Computed values

r2SCAN+rVV10 predicts that trigonal YbMg2Sb2 (ytterbium magnesium antimonide) (P-3m1) has a formation energy from the elements of -0.84 eV/atom.
r2SCAN predicts that CsScW2O8 (P-3m1) has a theoretical density of 4.65 g/cm³ and a cohesive energy of the solid of 6.32 eV/atom.
HSE06 predicts that Zn<sub>3</sub>YN<sub>3</sub> (P6<sub>3</sub>/m) has a calculated smallest valence-to-conduction band separation at the same k-point of 1.50 eV, a theoretical density of 5.54 g/cm³ and a signed distance to the hull of all other phases (positive above) of 57 meV per atom.
PET-OMAD-S (machine-learned potential) predicts that SnCu<sub>2</sub>Ag (Pmn2<sub>1</sub>) (remark: without LO-TO splitting) has a maximum zone-center phonon frequency (no LO-TO splitting) of 193 cm⁻¹.